- amorphous Si45As25Se30: r²SCAN+rVV10 (remark: a learned potential made the glass) density 3.55 g/cm³